{"compound": "CrVF6", "space_group": "R-3", "method": "r²SCAN+U", "conventional cell volume (hexagonal axes, 24 atoms) [Å³]": 288.0}